First-principles data

With PET-MAD, we obtain for HfMo₂Nb₆ (space group C2/m) (temperature: 1600) a difference between the largest and the smallest expansion along the cell's axes, from 300 K to 1600 K, in dynamics under a universal potential of 4.6 10⁻⁶/K.